Computed values

## VRuCo2 (No. 123)
DFT (PBEsol) results
cell volume V (Z = 1): 45.52 Å³
volume per atom: 11.38 Å³

## Li2GeBr4 (No. 139)
BEEF-vdW results
volume of the unit cell: 436.4 Å³
number of formula units Z: 2

## MgCd5Se6 (No. 146)
MACE-MPA-0 (machine-learned potential) results
unit cell volume (hexagonal axes, Z = 3): 1071 Å³
volume per atom: 29.74 Å³

## Si2Te (No. 63)
rVV10 results
conventional cell volume (Z = 4): 316.9 Å³
volume per atom: 26.41 Å³

## cubic zinc selenide
SOGGA results
volume of the conventional unit cell: 177.3 Å³
number of formula units Z: 4

## Pb2ZrTiO6 (P4mm)
SevenNet-l3i5+D3(BJ) (machine-learned potential) results
unit cell volume (10 atoms): 139.1 Å³

## Pt2CdZn (No. 123)
DFT (PBEsol) results
unit cell volume: 61.30 Å³
number of formula units Z: 1

## ThO2 (Fm-3m)
HSE06 hybrid DFT results
unit cell volume: 173.8 Å³
number of atoms in the cell: 12

## Ni2Pt2TiSi3 (No. 3)
r2SCAN meta-GGA results
unit cell volume: 105.7 Å³
number of atoms in the cell: 8

## Cs2InP (No. 38)
optB88-vdW results
unit cell volume: 327.5 Å³
number of formula units Z: 2

## NdZn2Ga2 (I4/mmm)
r2SCAN meta-GGA results
conventional cell volume (10 atoms): 187.5 Å³
volume per atom: 18.75 Å³

## Zn2InAl2 (No. 139)
r2SCAN+SOC results
unit cell volume: 183.0 Å³
number of formula units Z: 2
volume per atom: 18.30 Å³

## Nb3Pd4C3 (No. 57)
r2SCAN meta-GGA results
volume of the conventional unit cell (80 atoms): 1026 Å³
volume per atom: 12.82 Å³

## Ir10Be3Ga7 (P4mm)
r2SCAN meta-GGA results
unit-cell volume (Z = 1): 259.4 Å³
volume per atom: 12.97 Å³

## K4CuCl5 (No. 12)
r2SCAN meta-GGA results
cell volume (Z = 8): 2475 Å³
volume per atom: 30.94 Å³

## CaZrO (No. 164)
r2SCAN meta-GGA results
cell volume V: 110.8 Å³
number of formula units Z: 2

## ZrMoS4 (No. 6)
r2SCAN+D3(BJ) results
volume of the conventional unit cell (Z = 1): 118.6 Å³

## LiCa2AcSe4 (No. 10)
r2SCAN+rVV10 results
unit cell volume (Z = 1): 216.9 Å³

## CsK2Au3P2 (No. 166)
r2SCAN+rVV10 results
volume of the unit cell (hexagonal axes, Z = 3): 651.1 Å³

## TiHfB2 (Amm2)
r2SCAN+rVV10 results
unit cell volume (8 atoms): 93.76 Å³

## Ta6AgAu (P4/mmm)
EAM (force field) results
unit-cell volume (16 atoms): 293.2 Å³

## ordered InSe0.5S0.5 (No. 8)
rev-vdW-DF2 results
unit cell volume: 204.2 Å³
number of atoms in the cell: 8

## Ni2SbTe (No. 187)
r2SCAN meta-GGA results
cell volume: 70.88 Å³
number of formula units Z: 1

## Nb3WS8 (No. 160)
r2SCAN+D3(BJ) results
cell volume (hexagonal axes, 36 atoms): 682.5 Å³